We ran r2SCAN+D3(BJ) on hexagonal W₂MoSe₆ [#187] (at 1.5 GPa) and found that its conduction-band effective mass is 0.55 m_e. We ran r²SCAN on monoclinic Ba₂GeSi₃O₁₀ [#4] and found that its conduction-band effective mass is 0.52 m_e.